Simulation summary

r2SCAN+rVV10 gives amorphous Ta68Hf18Y14 oxide (remark: a learned potential made the glass) a volumetric mass density of 7.659 g/cm3, a tensile modulus of 104.122 GPa, an average cation CN of 5.913, an average bond length d_avg of 2.048 angstrom and an E_form of -3.250 eV atom⁻¹.